[PET-OMat-S (machine-learned potential)] ordered Co2Ge0.5Si0.5 (P4/mmm, #123): conventional cell volume (6 atoms) = 76.91 Å³
[r2SCAN] ZnNi2Y3 (P4/mmm, #123): conventional cell volume (6 atoms) = 121.4 Å³
[PET-OMAD-S (machine-learned potential)] NiRuGe4 (R-3m, #166): conventional cell volume (hexagonal axes) = 284.3 Å³, number of formula units Z = 3
[PET-OMAD-S (machine-learned potential)] BiY2O2 (I4/mmm, #139): conventional cell volume (10 atoms) = 196.3 Å³